Computed values

Nb2NiRu in P4/mmm / BEEF-vdW / minimum optical phonon frequency ω_min at the Γ point (imaginary modes negative) 125.3 cm⁻¹
amorphous Ge17As10Te73 / r2SCAN+rVV10 (remark: a learned potential made the glass; its conductivities tend to be high) / Cahill-Pohl minimum thermal conductivity at 300 K 0.23 W/mK / glass-limit thermal conductivity from Cahill's formula for T ≫ Θ_D 0.23 W/mK / longitudinal sound velocity 2.17 km s⁻¹ / transverse elastic wave velocity 1.15 km s⁻¹
Ba2F6Ni in Cmce / r2SCAN+U / energy above the convex hull 113 meV/atom / theoretical density 4.68 g/cc
LaScSe2 in R3m / DFT-HSE06 / calculated band-gap energy 0.0 eV
Al2As4Ba2Mg in C2/m / r2SCAN+rVV10 / C11 72.4 GPa / C12 22.9 GPa / C13 31.5 GPa / C22 121 GPa / C23 29.6 GPa / C33 106 GPa
Hg2MgSTe2 in Cm / DFT-PBEsol / arithmetic mean of the Voigt and Reuss shear moduli 13.63 GPa / E_Hill 37.04 GPa / Poisson's ratio from the Hill-averaged bulk and shear moduli 0.359 / isotropic aggregate V_P 3.099 km s⁻¹ / S-wave velocity of the polycrystalline material 1.453 km s⁻¹ / Debye temperature Θ_D from the average sound velocity 155.8 K
VTiCN in I41md / DFT-PBEsol / formation energy -1.2 eV atom⁻¹
zincblende SrTe / PET-MAD-S 1.6 (machine-learned potential) / formation energy -1.7 eV atom⁻¹
CdCu2SSe3Si in Cm, valence-band holes / r2SCAN + SOC (remark: The undoped crystal's own electrons and holes change the coefficient by 10 μV/K or more up to 10¹⁸ per cm³ at 900 K, and the second set's often at heavier doping and lower temperature too. Those values hang on the gap, and on giving electrons and holes the same relaxation time. r2SCAN usually makes a gap too narrow. HSE06 gives these bands a gap of 1.64 eV) / thermopower at 300 K for a doping level of 1e+18 cm⁻³ 572 uV/K / thermopower at 300 K for a doping level of 1e+19 cm⁻³ 377 uV/K / thermopower at 300 K for a doping level of 1e+20 cm⁻³ 204 uV/K / thermopower at 300 K for a doping level of 1e+21 cm⁻³ 90 uV/K
P5Y in P21/m / HSE06 + SOC / conductivity-to-relaxation-time ratio (undoped, most conductive direction, 600 K) 0.0059 ×10¹⁸ per Ω m s / conductivity-to-relaxation-time ratio (undoped, most conductive direction, 900 K) 0.11 ×10¹⁸ per Ω m s / second-largest eigenvalue of the σ/τ tensor at zero doping and 600 K 0.0039 ×10¹⁸ per Ω m s / second-largest eigenvalue of the σ/τ tensor at zero doping and 900 K 0.067 ×10¹⁸ per Ω m s / undoped electrical conductivity normalised by relaxation time τ (third principal axis, 600 K) 0.0031 ×10¹⁸ per Ω m s / undoped electrical conductivity normalised by relaxation time τ (third principal axis, 900 K) 0.058 ×10¹⁸ per Ω m s
BaCN2 in R-3m / HSE06+BSE / E_b^exc of the direct-exciton ground state 1.318 eV / lowest dipole-allowed exciton energy 4.341 eV / index of refraction at 589 nm (excitons included) 1.945
PdS6Ti2 in P-1 / DFT-HSE06 / calculated band gap of the monolayer 1.02 eV
In3MoZr4 in P4/mmm, tantalum incorporated on the zirconium sublattice (13-fold site), 1-in-16 replacement / WC (remark: doubtful: it includes the strain energy of another functional's geometry) / substitution energy 0.4 eV
AuZn13 in C2/m / DFT-r2SCAN / interband ε_2 at 3 eV 13 / interband ε_2 at 5 eV 2.1
Ta3Mo5 in P-4m2 / DFT (LDA) (remark: doubtful: it includes the strain energy of another functional's geometry) / formation energy -0.1 eV atom⁻¹
CuGaSSe in Cc, negative charge carriers (e⁻) / r2SCAN + SOC / thermopower at 600 K for a doping level of 1e+18 cm⁻³ -331 uV/K / thermopower at 600 K for a doping level of 1e+19 cm⁻³ -154 uV/K / thermopower at 600 K for a doping level of 1e+20 cm⁻³ -51 uV/K